First-principles data

Boltzmann equation in r²SCAN+rVV10, with Zn's mass set to 112.4 run on Cd3ZnSe4 in P-43m, temperature: 300, mass of: Zn, mass: 112.4 finished: wave-like tunneling fraction of the lattice thermal conductivity at 300 K from the Boltzmann transport equation in r2SCAN with the mass of one element altered = 2.26 %, four-phonon scattering fraction for heat-carrying modes at 300 K from the Boltzmann transport equation with r2SCAN and an altered atomic mass for one element = 33.9 %, phonon MFP at 50% κ_L accumulation at 300 K from the r2SCAN BTE with the atomic mass of one element modified = 125.5 nm, κ_ph,a (300 K, r2SCAN BTE, modified mass for one atomic species) = 6.05 W/mK, r2SCAN lattice thermal conductivity κ_lat in the b direction at 300 K from the Boltzmann transport equation with one element's mass altered = 6.05 W/mK, lattice thermal conductivity along the c axis at 300 K (BTE, r2SCAN, one element's mass modified) = 6.05 W/mK
Boltzmann equation in r²SCAN+rVV10, with Zn's mass set to 112.4 run on chalcopyrite ZnSiSb2, temperature: 300, mass of: Zn, mass: 112.4 finished: wave-like tunneling fraction of the lattice thermal conductivity at 300 K from the Boltzmann transport equation in r2SCAN with the mass of one element altered = 1.01 %, four-phonon scattering fraction for heat-carrying modes at 300 K from the Boltzmann transport equation with r2SCAN and an altered atomic mass for one element = 12.2 %, phonon MFP at 50% κ_L accumulation at 300 K from the r2SCAN BTE with the atomic mass of one element modified = 278.5 nm, κ_ph,a (300 K, r2SCAN BTE, modified mass for one atomic species) = 12.55 W/mK, r2SCAN lattice thermal conductivity κ_lat in the b direction at 300 K from the Boltzmann transport equation with one element's mass altered = 12.55 W/mK, lattice thermal conductivity along the c axis at 300 K (BTE, r2SCAN, one element's mass modified) = 11.71 W/mK
Boltzmann equation in r²SCAN, with Hf's mass set to 122 run on NdHfSbO6 in P312, temperature: 300, grain: 20, mass of: Hf, mass: 122.0 finished: wave-like tunneling fraction of the lattice thermal conductivity at 300 K from the Boltzmann transport equation in r2SCAN with the mass of one element altered = 2.67 %, four-phonon scattering fraction for heat-carrying modes at 300 K from the Boltzmann transport equation with r2SCAN and an altered atomic mass for one element = 4.1 %, phonon MFP at 50% κ_L accumulation at 300 K from the r2SCAN BTE with the atomic mass of one element modified = 34.0 nm, κ_ph,a (300 K, r2SCAN BTE, modified mass for one atomic species) = 7.99 W/mK, r2SCAN lattice thermal conductivity κ_lat in the b direction at 300 K from the Boltzmann transport equation with one element's mass altered = 7.99 W/mK, lattice thermal conductivity along the c axis at 300 K (BTE, r2SCAN, one element's mass modified) = 5.91 W/mK